DFT results

| Compound | Space group | Method | Unit cell volume (hexagonal axes) [Å³] | Number of formula units Z |
|---|---|---|---|---|
| Cd2SeTe | R3m | PET-MAD-S 1.6+D3(BJ) (machine-learned potential) | 377.1 | 3 |